rhombohedral ThNF (space group R-3m), self-localized hole by r2SCAN meta-GGA (remark: no self-trapped carrier was found) → trapping energy 0.00 eV
rhombohedral sodium samarium bromide (Na3SmBr6) (space group R-3), self-localized hole by r2SCAN+rVV10 → trapping energy 0.85 eV, level above valence band 2.55 eV, distortion energy 1.70 eV
rhombohedral ordered Mg0.5Zn0.5O (space group R-3m), self-localized hole by r2SCAN meta-GGA → trapping energy 0.42 eV, level above valence band 1.28 eV, distortion energy 0.86 eV
BaZn2(AsO4)2 (space group P21/c), self-trapped hole by r2SCAN meta-GGA → trapping energy 0.83 eV, level above valence band 2.07 eV, distortion energy 1.24 eV
tetragonal tantalum vanadium oxide (Ta9VO25) (space group I-4), self-localized hole by r2SCAN meta-GGA → trapping energy 0.59 eV, level above valence band 1.80 eV, distortion energy 1.21 eV
monoclinic C4H5AgN2 (space group P21/c), electron self-trapping by r2SCAN+rVV10 → trapping energy 0.44 eV, level below conduction band 1.28 eV, distortion energy 0.84 eV, hopping barrier 0.37 eV
tetragonal As2O5 (space group P41212), electron self-trapping by r2SCAN meta-GGA (remark: no self-trapped carrier was found) → trapping energy 0.00 eV
orthorhombic CdGaON (space group Pca21), electron self-trapping by r2SCAN meta-GGA (remark: no self-trapped carrier was found) → trapping energy 0.00 eV
tetragonal silver copper niobium selenide (AgCu2NbSe4) (space group P-42m), self-localized hole by r2SCAN+rVV10 (remark: no self-trapped carrier was found) → trapping energy 0.00 eV
alpha-Si3N4, electron self-trapping by r2SCAN meta-GGA → trapping energy 0.36 eV, level below conduction band 2.12 eV, distortion energy 1.76 eV
α-GeTe (space group R3m), electron self-trapping by r2SCAN+rVV10 (remark: no self-trapped carrier was found) → trapping energy 0.00 eV
CaMgB14 (space group Imma), self-trapped hole by r2SCAN meta-GGA → trapping energy 0.05 eV, level above valence band 0.42 eV, distortion energy 0.37 eV
rhombohedral Ba2MgB6O12 (space group R-3), electron self-trapping by r2SCAN meta-GGA → trapping energy 1.02 eV, level below conduction band 3.44 eV, distortion energy 2.42 eV, hopping barrier 1.02 eV
monoclinic K3VO3S (space group P21/m), self-localized hole by r2SCAN meta-GGA → trapping energy 0.51 eV, level above valence band 1.16 eV, distortion energy 0.65 eV, hopping barrier 0.06 eV
CdZnSe2 (space group P3m1), self-trapped electron by r2SCAN+rVV10 (remark: no self-trapped carrier was found) → trapping energy 0.00 eV
orthorhombic sodium cadmium arsenide (NaCdAs) (space group Pnma), electron self-trapping by r2SCAN meta-GGA (remark: no self-trapped carrier was found) → trapping energy 0.00 eV
monoclinic gallium selenide (GaSe) (space group C2/m), self-localized hole by r2SCAN+rVV10 (remark: no self-trapped carrier was found) → trapping energy 0.00 eV
NbO2 (space group I41/a), self-trapped electron by r2SCAN meta-GGA (remark: no self-trapped carrier was found) → trapping energy 0.00 eV
NaPO3NH3 (space group P63), self-trapped hole by r2SCAN meta-GGA → trapping energy 0.96 eV, level above valence band 2.28 eV, distortion energy 1.32 eV
monoclinic Sr2Ge2Se5 (space group P21/c), electron self-trapping by r2SCAN+rVV10 (remark: no self-trapped carrier was found) → trapping energy 0.00 eV
monoclinic bismuth copper oxide (BiCuO2) (space group P21/m), electron self-trapping by r2SCAN+rVV10 (remark: no self-trapped carrier was found) → trapping energy 0.00 eV
trigonal Mg2SiO4 (space group P-3m1), self-localized hole by r2SCAN meta-GGA → trapping energy 0.86 eV, level above valence band 2.42 eV, distortion energy 1.56 eV
trigonal barium cadmium tantalum oxide (Ba3CdTa2O9) (space group P-3m1), self-localized hole by r2SCAN meta-GGA → trapping energy 0.72 eV, level above valence band 2.12 eV, distortion energy 1.40 eV